{"compound": "Gd3InN", "space_group": "Pm-3m", "method": "DFT (r2SCAN)", "ħω_p [eV]": 2.74, "root-mean-square Fermi velocity [×10⁵ m/s]": 4.61, "ρλ [×10⁻¹⁶ Ω m²]": 31.9, "degree of spin polarization of the current [%]": 84}
{"compound": "La2ScGa2", "space_group": "C2/m", "method": "DFT (r2SCAN)", "ħω_p [eV]": 1.47, "root-mean-square Fermi velocity [×10⁵ m/s]": 1.93, "ρλ [×10⁻¹⁶ Ω m²]": 47.3, "plasma frequency along the direction where it is lowest [eV]": 1.23, "ω_p,max [eV]": 1.77, "resistivity–mean free path product along the best axis [×10⁻¹⁶ Ω m²]": 32.9}
{"compound": "AgSbTe2", "space_group": "P4/mmm", "method": "r²SCAN+rVV10", "ħω_p [eV]": 4.56, "root-mean-square Fermi velocity [×10⁵ m/s]": 7.72, "ρλ [×10⁻¹⁶ Ω m²]": 19.6, "plasma frequency along the direction where it is lowest [eV]": 3.88, "ω_p,max [eV]": 4.87, "resistivity–mean free path product along the best axis [×10⁻¹⁶ Ω m²]": 17.6}
{"compound": "Co2RhTa4Se12", "space_group": "C2/m", "method": "r²SCAN+rVV10", "ħω_p [eV]": 1.80, "root-mean-square Fermi velocity [×10⁵ m/s]": 4.23, "ρλ [×10⁻¹⁶ Ω m²]": 71.2, "plasma frequency along the direction where it is lowest [eV]": 0.41, "ω_p,max [eV]": 3.06, "resistivity–mean free path product along the best axis [×10⁻¹⁶ Ω m²]": 25.5}
{"compound": "Ir2CuZn", "space_group": "C2/m", "method": "DFT (r2SCAN)", "ħω_p [eV]": 5.42, "root-mean-square Fermi velocity [×10⁵ m/s]": 4.16, "ρλ [×10⁻¹⁶ Ω m²]": 8.61, "plasma frequency along the direction where it is lowest [eV]": 3.58, "ω_p,max [eV]": 6.31, "resistivity–mean free path product along the best axis [×10⁻¹⁶ Ω m²]": 7.27}
{"compound": "HfPd9Al2", "space_group": "P4/mmm", "method": "DFT (r2SCAN)", "ħω_p [eV]": 3.71, "root-mean-square Fermi velocity [×10⁵ m/s]": 3.82, "ρλ [×10⁻¹⁶ Ω m²]": 16.2, "plasma frequency along the direction where it is lowest [eV]": 2.92, "ω_p,max [eV]": 4.04, "resistivity–mean free path product along the best axis [×10⁻¹⁶ Ω m²]": 14.7}
{"compound": "Hf4GaPN2", "space_group": "P-6m2", "method": "DFT (r2SCAN)", "ħω_p [eV]": 3.35, "root-mean-square Fermi velocity [×10⁵ m/s]": 4.61, "ρλ [×10⁻¹⁶ Ω m²]": 21.6, "plasma frequency along the direction where it is lowest [eV]": 2.59, "ω_p,max [eV]": 3.67, "resistivity–mean free path product along the best axis [×10⁻¹⁶ Ω m²]": 18.0}
{"compound": "LaIr2Zn2", "space_group": "P4/mmm", "method": "DFT (r2SCAN)", "ħω_p [eV]": 4.05, "root-mean-square Fermi velocity [×10⁵ m/s]": 5.13, "ρλ [×10⁻¹⁶ Ω m²]": 16.9, "plasma frequency along the direction where it is lowest [eV]": 3.53, "ω_p,max [eV]": 4.29, "resistivity–mean free path product along the best axis [×10⁻¹⁶ Ω m²]": 15.2}
{"compound": "TiNbCu", "space_group": "P2_1/m", "method": "DFT (r2SCAN)", "ħω_p [eV]": 3.47, "root-mean-square Fermi velocity [×10⁵ m/s]": 3.11, "ρλ [×10⁻¹⁶ Ω m²]": 14.1, "plasma frequency along the direction where it is lowest [eV]": 3.11, "ω_p,max [eV]": 3.76, "resistivity–mean free path product along the best axis [×10⁻¹⁶ Ω m²]": 12.6}
{"compound": "Hf2ZrTiN4", "space_group": "P2/m", "method": "DFT (r2SCAN)", "ħω_p [eV]": 7.16, "root-mean-square Fermi velocity [×10⁵ m/s]": 7.77, "ρλ [×10⁻¹⁶ Ω m²]": 7.75, "plasma frequency along the direction where it is lowest [eV]": 6.38, "ω_p,max [eV]": 7.60, "resistivity–mean free path product along the best axis [×10⁻¹⁶ Ω m²]": 7.05}
{"compound": "Fe5Sn", "space_group": "Cmmm", "method": "DFT (r2SCAN)", "ħω_p [eV]": 5.53, "root-mean-square Fermi velocity [×10⁵ m/s]": 4.69, "ρλ [×10⁻¹⁶ Ω m²]": 10.3, "plasma frequency along the direction where it is lowest [eV]": 5.49, "ω_p,max [eV]": 5.58, "resistivity–mean free path product along the best axis [×10⁻¹⁶ Ω m²]": 9.80}
{"compound": "Ca2IrZn7", "space_group": "P-4m2", "method": "DFT (r2SCAN)", "ħω_p [eV]": 5.15, "root-mean-square Fermi velocity [×10⁵ m/s]": 7.25, "ρλ [×10⁻¹⁶ Ω m²]": 14.3, "plasma frequency along the direction where it is lowest [eV]": 2.37, "ω_p,max [eV]": 6.09, "resistivity–mean free path product along the best axis [×10⁻¹⁶ Ω m²]": 10.5}
{"compound": "Ti6AuSb", "space_group": "Pm-3", "method": "DFT (r2SCAN)", "ħω_p [eV]": 2.51, "root-mean-square Fermi velocity [×10⁵ m/s]": 2.46, "ρλ [×10⁻¹⁶ Ω m²]": 20.0}
{"compound": "Ti2AuZn", "space_group": "Pmmm", "method": "DFT (r2SCAN)", "ħω_p [eV]": 4.21, "root-mean-square Fermi velocity [×10⁵ m/s]": 4.14, "ρλ [×10⁻¹⁶ Ω m²]": 12.4, "plasma frequency along the direction where it is lowest [eV]": 3.43, "ω_p,max [eV]": 4.62, "resistivity–mean free path product along the best axis [×10⁻¹⁶ Ω m²]": 10.6}
{"compound": "PdAg5Au4", "space_group": "P4/mmm", "method": "DFT (r2SCAN)", "ħω_p [eV]": 7.66, "root-mean-square Fermi velocity [×10⁵ m/s]": 11.8, "ρλ [×10⁻¹⁶ Ω m²]": 10.5, "plasma frequency along the direction where it is lowest [eV]": 7.15, "ω_p,max [eV]": 7.90, "resistivity–mean free path product along the best axis [×10⁻¹⁶ Ω m²]": 9.38}
{"compound": "Ni2CuAgN", "space_group": "P4/mmm", "method": "DFT (r2SCAN)", "ħω_p [eV]": 3.32, "root-mean-square Fermi velocity [×10⁵ m/s]": 3.20, "ρλ [×10⁻¹⁶ Ω m²]": 15.2, "plasma frequency along the direction where it is lowest [eV]": 2.32, "ω_p,max [eV]": 3.72, "resistivity–mean free path product along the best axis [×10⁻¹⁶ Ω m²]": 12.2}
{"compound": "Cu7Ag2", "space_group": "I4/mmm", "method": "DFT (r2SCAN)", "ħω_p [eV]": 8.55, "root-mean-square Fermi velocity [×10⁵ m/s]": 11.2, "ρλ [×10⁻¹⁶ Ω m²]": 7.65, "plasma frequency along the direction where it is lowest [eV]": 8.23, "ω_p,max [eV]": 8.70, "resistivity–mean free path product along the best axis [×10⁻¹⁶ Ω m²]": 7.19}
{"compound": "Ba2Ir4Sn3Sb", "space_group": "P-4m2", "method": "DFT (r2SCAN)", "ħω_p [eV]": 3.14, "root-mean-square Fermi velocity [×10⁵ m/s]": 4.10, "ρλ [×10⁻¹⁶ Ω m²]": 22.2, "plasma frequency along the direction where it is lowest [eV]": 1.39, "ω_p,max [eV]": 3.71, "resistivity–mean free path product along the best axis [×10⁻¹⁶ Ω m²]": 16.0}
{"compound": "Y5TiP6", "space_group": "C2/m", "method": "DFT (r2SCAN)", "ħω_p [eV]": 2.94, "root-mean-square Fermi velocity [×10⁵ m/s]": 5.79, "ρλ [×10⁻¹⁶ Ω m²]": 33.6, "plasma frequency along the direction where it is lowest [eV]": 2.78, "ω_p,max [eV]": 3.16, "resistivity–mean free path product along the best axis [×10⁻¹⁶ Ω m²]": 29.8}
{"compound": "La6Sn2GeTe3", "space_group": "C2/m", "method": "r²SCAN+rVV10", "ħω_p [eV]": 1.20, "root-mean-square Fermi velocity [×10⁵ m/s]": 3.52, "ρλ [×10⁻¹⁶ Ω m²]": 135, "plasma frequency along the direction where it is lowest [eV]": 1.08, "ω_p,max [eV]": 1.31, "resistivity–mean free path product along the best axis [×10⁻¹⁶ Ω m²]": 122}
{"compound": "Mo2Fe3Co", "space_group": "P63/mmc", "method": "DFT (r2SCAN)", "ħω_p [eV]": 2.88, "root-mean-square Fermi velocity [×10⁵ m/s]": 2.11, "ρλ [×10⁻¹⁶ Ω m²]": 13.8, "plasma frequency along the direction where it is lowest [eV]": 2.74, "ω_p,max [eV]": 3.14, "resistivity–mean free path product along the best axis [×10⁻¹⁶ Ω m²]": 11.4}
{"compound": "Mg2CuAu4Sn", "space_group": "R-3m", "method": "DFT (r2SCAN)", "ħω_p [eV]": 7.05, "root-mean-square Fermi velocity [×10⁵ m/s]": 11.3, "ρλ [×10⁻¹⁶ Ω m²]": 11.5, "plasma frequency along the direction where it is lowest [eV]": 6.88, "ω_p,max [eV]": 7.13, "resistivity–mean free path product along the best axis [×10⁻¹⁶ Ω m²]": 11.2}
{"compound": "HfZr5N6", "space_group": "C2/m", "method": "DFT (r2SCAN)", "ħω_p [eV]": 7.62, "root-mean-square Fermi velocity [×10⁵ m/s]": 9.18, "ρλ [×10⁻¹⁶ Ω m²]": 8.11, "plasma frequency along the direction where it is lowest [eV]": 7.43, "ω_p,max [eV]": 7.82, "resistivity–mean free path product along the best axis [×10⁻¹⁶ Ω m²]": 7.71}
{"compound": "Fe2Ni5Pd5", "space_group": "C2/m", "method": "DFT (r2SCAN)", "ħω_p [eV]": 5.11, "root-mean-square Fermi velocity [×10⁵ m/s]": 4.46, "ρλ [×10⁻¹⁶ Ω m²]": 11.9, "plasma frequency along the direction where it is lowest [eV]": 4.96, "ω_p,max [eV]": 5.23, "resistivity–mean free path product along the best axis [×10⁻¹⁶ Ω m²]": 10.4}
{"compound": "Li3Rh2Ga3", "space_group": "R3m", "method": "DFT (r2SCAN)", "ħω_p [eV]": 5.30, "root-mean-square Fermi velocity [×10⁵ m/s]": 6.34, "ρλ [×10⁻¹⁶ Ω m²]": 12.5, "plasma frequency along the direction where it is lowest [eV]": 3.11, "ω_p,max [eV]": 6.11, "resistivity–mean free path product along the best axis [×10⁻¹⁶ Ω m²]": 9.77}
{"compound": "V6C2N", "space_group": "P-31m", "method": "DFT (r2SCAN)", "ħω_p [eV]": 3.26, "root-mean-square Fermi velocity [×10⁵ m/s]": 3.05, "ρλ [×10⁻¹⁶ Ω m²]": 14.9, "plasma frequency along the direction where it is lowest [eV]": 2.86, "ω_p,max [eV]": 3.93, "resistivity–mean free path product along the best axis [×10⁻¹⁶ Ω m²]": 10.5}
{"compound": "L12 PdAu3", "space_group": "Pm-3m", "method": "DFT (r2SCAN)", "ħω_p [eV]": 7.36, "root-mean-square Fermi velocity [×10⁵ m/s]": 10.6, "ρλ [×10⁻¹⁶ Ω m²]": 9.90}
{"compound": "Sc3CoBi", "space_group": "P2_1/m", "method": "DFT (r2SCAN)", "ħω_p [eV]": 1.50, "root-mean-square Fermi velocity [×10⁵ m/s]": 1.72, "ρλ [×10⁻¹⁶ Ω m²]": 39.8, "plasma frequency along the direction where it is lowest [eV]": 1.16, "ω_p,max [eV]": 1.81, "resistivity–mean free path product along the best axis [×10⁻¹⁶ Ω m²]": 27.9}
{"compound": "Ti5AuZn6", "space_group": "Immm", "method": "DFT (r2SCAN)", "ħω_p [eV]": 2.57, "root-mean-square Fermi velocity [×10⁵ m/s]": 3.27, "ρλ [×10⁻¹⁶ Ω m²]": 25.5, "plasma frequency along the direction where it is lowest [eV]": 1.57, "ω_p,max [eV]": 3.60, "resistivity–mean free path product along the best axis [×10⁻¹⁶ Ω m²]": 13.1}
{"compound": "YAgAu4Al2", "space_group": "R-3m", "method": "DFT (r2SCAN)", "ħω_p [eV]": 5.76, "root-mean-square Fermi velocity [×10⁵ m/s]": 8.30, "ρλ [×10⁻¹⁶ Ω m²]": 12.8, "plasma frequency along the direction where it is lowest [eV]": 4.23, "ω_p,max [eV]": 6.39, "resistivity–mean free path product along the best axis [×10⁻¹⁶ Ω m²]": 10.8}
{"compound": "Zr2Ru5Si2Sb", "space_group": "P4/mbm", "method": "DFT (r2SCAN)", "ħω_p [eV]": 2.51, "root-mean-square Fermi velocity [×10⁵ m/s]": 3.38, "ρλ [×10⁻¹⁶ Ω m²]": 31.8, "plasma frequency along the direction where it is lowest [eV]": 1.58, "ω_p,max [eV]": 3.73, "resistivity–mean free path product along the best axis [×10⁻¹⁶ Ω m²]": 14.8}
{"compound": "V8C2N", "space_group": "C2/m", "method": "DFT (r2SCAN)", "ħω_p [eV]": 3.05, "root-mean-square Fermi velocity [×10⁵ m/s]": 2.64, "ρλ [×10⁻¹⁶ Ω m²]": 14.7, "plasma frequency along the direction where it is lowest [eV]": 2.77, "ω_p,max [eV]": 3.30, "resistivity–mean free path product along the best axis [×10⁻¹⁶ Ω m²]": 12.5}